First-principles data

Calculations on CuInZrSe2S (Cmcm) with DFT-r2SCAN yield a cell volume (Z = 4) of 536.9 Å³ and a volume per atom of 22.37 Å³.
With optB88-vdW, we obtain for GST124 (R3m) a cell volume V (hexagonal axes, 21 atoms) of 697.6 Å³.
With r²SCAN+rVV10, we obtain for Mg5Se4I2 (P-3m1) a cell volume of 261.5 Å³, a number of atoms in the cell of 11 and a volume per atom of 23.77 Å³.
With SevenNet-l3i5 (machine-learned potential), we obtain for SrLiSn (P63/mmc) a unit cell volume of 345.3 Å³, a number of formula units Z of 4 and a volume per atom of 28.77 Å³.
Calculations on Rh2InP (Pmmn) with DFT-r2SCAN yield a unit-cell volume of 130.7 Å³ and a number of atoms in the cell of 8.
With DFT-PBE, we obtain for ordered Ge$_{0.25}$Si$_{0.75}$ (P2/m) a volume of the conventional unit cell of 170.0 Å³ and a number of atoms in the cell of 8.
With DFT-r2SCAN, we obtain for In$_{2}$BiSbS$_{6}$ (Pmn2$_{1}$) a cell volume V of 492.3 Å³ and a number of atoms in the cell of 20.
With MACE-MPA-0 (machine-learned potential), we obtain for Zn$_{4}$S$_{3}$Se (P$\bar{4}$m2) a volume of the unit cell of 168.4 Å³ and a number of formula units Z of 1.
Calculations on C$_{7}$H$_{6}$F$_{2}$ (P2$_{1}$/c) with r²SCAN+rVV10 yield a unit cell volume of 564.0 Å³ and a number of formula units Z of 4.
Calculations on ScBC (P6$_{3}$/mmc) with DFT-PBEsol yield a unit cell volume of 52.32 Å³ and a number of atoms in the cell of 6.
With DFT-r2SCAN, we obtain for NiCu$_{6}$Sn intermetallic (Pmmn) a conventional cell volume of 810.2 Å³ and a number of atoms in the cell of 64.
With DFT-PBE, we obtain for CdZnSeTe (P3m1) a cell volume V of 118.5 Å³ and a number of atoms in the cell of 4.
With DFT-r2SCAN, we obtain for SrAlF5 (P21) a unit cell volume (14 atoms) of 169.5 Å³.
Calculations on W$_{2}$NiPt intermetallic (Cmcm) with MACE-MPA-0 (machine-learned potential) yield a volume of the conventional unit cell of 232.7 Å³, a number of atoms in the cell of 16 and a volume per atom of 14.55 Å³.
Calculations on CaInSI (R3m) with DFT (LDA) yield a cell volume V (hexagonal axes, 12 atoms) of 350.3 Å³ and a volume per atom of 29.19 Å³.
Calculations on copper bismuth oxide (CuBi$_{3}$O$_{6}$) (P2/m) with DFT-PBEsol yield a unit cell volume of 143.5 Å³, a number of formula units Z of 1 and a volume per atom of 14.35 Å³.